crystal & space group & system & functional & calculated electronic band gap E$_{g}$ with SOC included [eV] \\
\hline
Ge$_{0.95}$Cd$_{0.05}$Se & Pnma & statistically disordered mixed crystal & HSE06 & 1.34 \\